Calculated properties

hexagonal KIBr₂ in P6₃/mmc, hexagonal by BEEF-vdW → V/N 49.9 A^3/atom
double perovskite Ca₃WO₆, O-site C, site 4e at 0.26 0.73 0.43 by r²SCAN with HSE06 band edges → ε(2−/+) − Ev 3.14 eV, Ec − ε(2−/+) 1.54 eV